MACE-MPA-0 (machine-learned potential) predicts that ScAl₂InO₆ (R3) has a volume of the unit cell (hexagonal axes) of 309.0 Å³ and a number of atoms in the cell of 30.
PBE predicts that AgCuPt (F4̄3m) has a volume of the unit cell of 205.9 Å³, a number of atoms in the cell of 12 and a volume per atom of 17.16 Å³.
PBEsol gives Ba₄TlIn₃Sb₄ (Cm) a volume of the unit cell of 876.7 Å³ and a number of formula units Z of 2.
revTPSS predicts that MnNi (R3̄m) (remark: doubtful) has a volume of the unit cell (hexagonal axes) of 61.61 Å³ and a number of atoms in the cell of 6.
r²SCAN+rVV10 gives Ca₉(OH)₁₆Te·H₂O (Cm) a volume of the unit cell of 1054 Å³ and a number of atoms in the cell of 90.
vdW-DF-C09 predicts that ZnTi₂Te₄ (C2/m) has a volume of the unit cell of 341.2 Å³ and a number of atoms in the cell of 14.
r2SCAN gives LuRu₃Be₂ (P6/mmm) a volume of the unit cell (6 atoms) of 85.44 Å³.
HSE06 predicts that SbGa₃Se₄Te₂ (Cm) has a volume of the unit cell of 608.7 Å³ and a number of formula units Z of 2.